Ti3La2O9 (space group P63/m)
functional: r2SCAN
hole mass (in the ab plane): 5.0 m_e
hole mass (along c): 2.7 m_e

Pd7W (space group I4/mmm)
functional: PET-OMat-S (machine-learned potential)
formation energy: -0.1 eV/atom

Al, film with its surfaces parallel to the (10-11) planes, about 11 Å thick, with Co for the outermost Al
functional: PBEsol
density of states within about 0.2 eV of the Fermi level: 0.486 states/eV per atom

Nb2Co6B (space group Fm-3m)
functional: r2SCAN
states at the Fermi level per eV per atom of its element (Nb 4d): 0.14
states at the Fermi level per eV per atom of its element (Co 3d): 0.60
states at the Fermi level per eV per atom of its element (B 2p): 0.065

Fe2KS3 (space group Cmcm)
functional: r2SCAN
density: 2.97 g/cm³
energy above competing phases: -32 meV/atom
cohesive energy: 4.08 eV/atom
expt.: density 3.1 g/cm³ (rasvumite, measured specific gravity)

Gd3Si5–AlSb(110) interface
functional: r2SCAN
interface energy: 0.05 J/m²

TaSr2O4 (space group I4/mmm)
functional: r2SCAN
sizes of spin moments (with spin-orbit coupling, Ta): 0.19 μB

ZrTe3 (space group P21/m), at 600 K
functional: r²SCAN+rVV10
cubic forces at classical thermal displacements percent of harmonic: 27
four phonon percent of heat carrying phonons scattering: 9
tunnelling percent of conductivity: 5

CaKAsS4 (space group P21/m)
functional: r²SCAN+rVV10
volume: 25 Å³/atom

Sn3InCu4La2 (space group P-4m2)
functional: r2SCAN
reflectance (450 nm): 47 %
reflectance (550 nm): 51 %
reflectance (633 nm): 52 %
reflectance (650 nm): 51 %

Au4PdMg (space group C2/m)
functional: r2SCAN
bulk modulus: 141 GPa

LaIn2Ga2 (space group I4/mmm)
functional: r2SCAN
electrons per atom (filled shells, La 5d): 2.1
band centre from the Fermi level (filled shells, La 5d): -2.25 eV
electrons per atom (filled shells, La 4f): 0.2
band centre from the Fermi level (filled shells, La 4f): -1.18 eV
electrons per atom (filled shells, In 5s): 1.0
band centre from the Fermi level (filled shells, In 5s): -6.10 eV